{"compound": "ZnSc₂HfO₆", "space_group": "R3̄, no. 148", "method": "r²SCAN", "unit-cell volume (hexagonal axes) [Å³]": 364.3, "number of atoms in the cell": 30}
{"compound": "Sc₂IrCu", "space_group": "Fm3̄m, no. 225", "method": "DFT-LDA", "volume of the conventional unit cell [Å³]": 253.1, "number of formula units Z": 4}
{"compound": "marcasite iron disulfide", "method": "GGA-PBE", "conventional cell volume (6 atoms) [Å³]": 82.26}
{"compound": "Sr2SiSe4", "space_group": "P21/m", "method": "GGA-PBE", "unit cell volume [Å³]": 400.5, "number of atoms in the cell": 14}